Compound; Space group; Theory; Result
AlGa2NAs2; Imm2; DFT-PBEsol; unit cell volume (Z = 2) 216.1 Å³
KVCl6 (potassium vanadium chloride); F-43m; DFT-PBEsol; unit cell volume (32 atoms) 884.7 Å³
Y2Mo3N6 (yttrium molybdenum nitride); P63/mcm; DFT-r2SCAN; "unit cell volume (Z = 2) 259.6 Å³; volume per atom 11.80 Å³"
Pt3Rh5; I4/mmm; PET-OMAD-S (machine-learned potential); "unit cell volume 224.2 Å³; number of formula units Z 2"
SrNiZn intermetallic; C2/m; DFT-r2SCAN; "unit cell volume 258.0 Å³; number of atoms in the cell 12"
B3AlN4; Cm; DFT-HSE06; "unit cell volume 116.5 Å³; number of atoms in the cell 16"
ordered GaP0.5As0.25Sb0.25; Cm; GFN1-xTB (tight binding); "unit cell volume 388.8 Å³; number of atoms in the cell 16"
SrCa(O2)2; C2; DFT-r2SCAN; "unit cell volume 166.2 Å³; number of formula units Z 2"
AuCu4In3; P-6m2; PET-OMat-S (machine-learned potential); "unit cell volume (Z = 1) 145.7 Å³; volume per atom 18.22 Å³"
MnRhPt6; Fm-3m; DFT-r2SCAN; unit cell volume (Z = 4) 478.1 Å³
Pb2Zn3Se3Te2; R3m; DFT-PBEsol; "unit cell volume (hexagonal axes) 898.5 Å³; number of formula units Z 3; volume per atom 29.95 Å³"
ordered In0.5Ga0.5O; Ima2; DFT-r2SCAN; "unit cell volume 234.6 Å³; number of atoms in the cell 16; volume per atom 14.66 Å³"
WC-type tungsten mononitride; -; DFT-PBE; unit cell volume (Z = 1) 20.64 Å³
Co2IrO6 (cobalt iridium oxide); P42/mnm; r²SCAN+U; unit cell volume (18 atoms) 167.4 Å³
Mn2Ga2Se5 (manganese gallium selenide); P-3m1; r²SCAN+rVV10; "unit cell volume 205.8 Å³; number of formula units Z 1; volume per atom 22.87 Å³"
GeTiSe3; R-3; rev-vdW-DF2; unit cell volume (hexagonal axes, 30 atoms) 681.1 Å³